Simulation summary

[PBEsol] Hg2SSe (Pmc21, No. 26): lowest zone-centre optic mode frequency (negative when imaginary) = 21.18 1/cm, average lattice thermal conductivity at room temperature = 0.874 W m-1 K-1, isotropic average of the lattice thermal conductivity tensor at room temperature in the absence of isotopic disorder = 0.877 W m-1 K-1
[SevenNet-l3i5 (machine-learned potential)] PtNiSi2 (Pm, No. 6), (001) biaxial strain, ε = +1.6%: average volume per atom = 13.8 Å³ per atom